CuAu-ordered GaInP2 was studied in DFT-HSE06, where its cell volume equals 91.68 Å³ and its number of formula units Z equals 1.